Q: What does DFT-PBEsol give for body-centered cubic Ta?
A: The electron-phonon coupling parameter is 0.950 and the average distance an electron travels between collisions at 300 K is 3.641 nm.
In the lab, Ta (Im-3m) shows an electron–phonon coupling constant of 0.65.

Task: estimate the DFT-PBEsol result for Ti2GeSi3 (No. 5).
Answer: electron-phonon coupling parameter 0.280 and average distance an electron travels between collisions at 300 K 11.78 nm